{"compound": "In2SnS", "space_group": "I-42d", "method": "OFR2", "volume of the unit cell [Å³]": 488.5, "number of formula units Z": 4}
{"compound": "Mg5Al3", "space_group": "C2", "method": "LDA", "unit cell volume [Å³]": 307.8, "number of formula units Z": 2, "volume per atom [Å³]": 19.23}
{"compound": "In2NP", "space_group": "P3m1", "method": "PBE", "unit-cell volume [Å³]": 85.80, "number of formula units Z": 1}
{"compound": "YCu3Ti4O12", "space_group": "Im-3", "method": "r2SCAN+U", "unit cell volume [Å³]": 407.2, "number of atoms in the cell": 40}
{"compound": "Ti2RuNi2Si5", "space_group": "P4mm", "method": "r2SCAN", "volume of the unit cell [Å³]": 126.9, "number of formula units Z": 1}
{"compound": "FeRhBe2", "space_group": "Fm-3m", "method": "PBEsol", "unit cell volume [Å³]": 157.0, "number of atoms in the cell": 16}
{"compound": "MnWO4(SeO3)", "space_group": "P21/c", "method": "HSE06+D3", "volume of the unit cell [Å³]": 470.0, "number of atoms in the cell": 40}
{"compound": "SrSnS3", "space_group": "Pnma", "method": "r2SCAN", "unit cell volume (Z = 4) [Å³]": 477.2, "volume per atom [Å³]": 23.86}